Cu6GeMoS8 [P63mc, no. 186], at 600 K
functional: r2SCAN
κ_lat: 2.8 W/m-K
κ_L (isotopically pure): 2.9 W/m-K
lattice thermal conductivity of a polycrystal with 100 nm grains: 1.7 W/m-K
lattice thermal diffusivity (D_lat): 1.3 mm²/s
isochoric heat capacity per unit volume: 2.14 MJ/(m³ K)
heat-capacity-weighted phonon–phonon linewidth in per cent of frequency: 6.0

brookite TiO2 [Pbca], at 300 K
functional: r2SCAN
lattice thermal conductivity along the a axis: 5.3 W/m-K
κ_L,b: 5.2 W/m-K
lattice thermal conductivity along the c axis: 6.0 W/m-K
measured: TiO2 (phase not stated): thermal conductivity 0.088 W/(cm K) (in the basal plane, 293 K); TiO2 (rutile, P42/mnm): thermal conductivity 0.12 W/(cm K) (along c, 288 K)

Ba2Pd(PO4)2 [C2/m, no. 12], at 600 K
functional: r2SCAN
κ_lat: 1.9 W/m-K
κ_L (isotopically pure): 1.9 W/m-K
lattice thermal conductivity of a polycrystal with 100 nm grains: 1.6 W/m-K
lattice thermal diffusivity (D_lat): 0.86 mm²/s
isochoric heat capacity per unit volume: 2.24 MJ/(m³ K)
heat-capacity-weighted phonon–phonon linewidth in per cent of frequency: 4.5

RbLi6(BO3)2F [Pnma, no. 62], at 300 K
functional: r2SCAN
κ_lat: 1.5 W/m-K
κ_L (isotopically pure): 1.6 W/m-K
lattice thermal conductivity of a polycrystal with 100 nm grains: 1.4 W/m-K
lattice thermal diffusivity (D_lat): 0.58 mm²/s
isochoric heat capacity per unit volume: 2.60 MJ/(m³ K)
heat-capacity-weighted phonon–phonon linewidth in per cent of frequency: 4.5

RbIn3S5 [P2/m, no. 10], at 300 K
functional: r2SCAN+rVV10
κ_lat: 0.90 W/m-K
κ_L (isotopically pure): 0.91 W/m-K
lattice thermal conductivity of a polycrystal with 100 nm grains: 0.82 W/m-K
lattice thermal diffusivity (D_lat): 0.57 mm²/s
isochoric heat capacity per unit volume: 1.57 MJ/(m³ K)
heat-capacity-weighted phonon–phonon linewidth in per cent of frequency: 5.5

Y3NiAlS7 [P63, no. 173], at 300 K
functional: r2SCAN
κ_lat: 2.0 W/m-K
κ_L (isotopically pure): 2.0 W/m-K
lattice thermal conductivity of a polycrystal with 100 nm grains: 1.4 W/m-K
lattice thermal diffusivity (D_lat): 1.1 mm²/s
isochoric heat capacity per unit volume: 1.83 MJ/(m³ K)
heat-capacity-weighted phonon–phonon linewidth in per cent of frequency: 2.0

Na2CaP2O7 [P-1, no. 2], at 300 K
functional: r2SCAN
κ_lat: 1.4 W/m-K
κ_L (isotopically pure): 1.4 W/m-K
lattice thermal conductivity of a polycrystal with 100 nm grains: 1.3 W/m-K
lattice thermal diffusivity (D_lat): 0.64 mm²/s
isochoric heat capacity per unit volume: 2.19 MJ/(m³ K)
heat-capacity-weighted phonon–phonon linewidth in per cent of frequency: 4.7

Tb2CuGe4O12 [P-1], at 600 K
functional: r2SCAN
κ_lat: 2.1 W/m-K
κ_L (isotopically pure): 2.2 W/m-K
lattice thermal conductivity of a polycrystal with 100 nm grains: 1.8 W/m-K
lattice thermal diffusivity (D_lat): 0.76 mm²/s
isochoric heat capacity per unit volume: 2.84 MJ/(m³ K)
heat-capacity-weighted phonon–phonon linewidth in per cent of frequency: 4.7

Gd2NBr3 [P-1, no. 2], at 600 K
functional: r2SCAN+rVV10
κ_lat: 0.59 W/m-K
κ_L (isotopically pure): 0.59 W/m-K
lattice thermal conductivity of a polycrystal with 100 nm grains: 0.55 W/m-K
lattice thermal diffusivity (D_lat): 0.38 mm²/s
isochoric heat capacity per unit volume: 1.53 MJ/(m³ K)
heat-capacity-weighted phonon–phonon linewidth in per cent of frequency: 7.6

perovskite NaOsO3, at 300 K
functional: r2SCAN
κ_lat: 9.5 W/m-K
κ_L (isotopically pure): 9.6 W/m-K
lattice thermal conductivity of a polycrystal with 100 nm grains: 6.9 W/m-K
lattice thermal diffusivity (D_lat): 3.2 mm²/s
isochoric heat capacity per unit volume: 3.01 MJ/(m³ K)
heat-capacity-weighted phonon–phonon linewidth in per cent of frequency: 1.6

Hf(AsO4)F [C2/m, no. 12], at 600 K
functional: r2SCAN
lattice thermal conductivity along the a axis: 2.7 W/m-K
κ_L,b: 2.4 W/m-K
lattice thermal conductivity along the c axis: 2.4 W/m-K

Zn2P2S7 [C2, no. 5], at 300 K
functional: r2SCAN
lattice thermal conductivity along the a axis: 5.7 W/m-K
κ_L,b: 3.9 W/m-K
lattice thermal conductivity along the c axis: 4.8 W/m-K

Na2MnSiO4 [Pc, no. 7], at 600 K
functional: r2SCAN+U
lattice thermal conductivity along the a axis: 2.6 W/m-K
κ_L,b: 2.0 W/m-K
lattice thermal conductivity along the c axis: 2.7 W/m-K

Sr2Ca(BO3)2 [C2/m, no. 12], at 600 K
functional: r2SCAN
lattice thermal conductivity along the a axis: 2.1 W/m-K
κ_L,b: 1.4 W/m-K
lattice thermal conductivity along the c axis: 1.6 W/m-K

Cs2MnF5 [P4/mmm, no. 123], at 300 K
functional: r2SCAN+U
κ_lat: 1.1 W/m-K
κ_L (isotopically pure): 1.1 W/m-K
lattice thermal conductivity of a polycrystal with 100 nm grains: 0.91 W/m-K
lattice thermal diffusivity (D_lat): 0.63 mm²/s
isochoric heat capacity per unit volume: 1.69 MJ/(m³ K)
heat-capacity-weighted phonon–phonon linewidth in per cent of frequency: 7.1

Zr2N2Se [P63/mmc, no. 194], at 300 K
functional: r2SCAN
lattice thermal conductivity along the a axis: 21 W/m-K
κ_L,b: 21 W/m-K
lattice thermal conductivity along the c axis: 12 W/m-K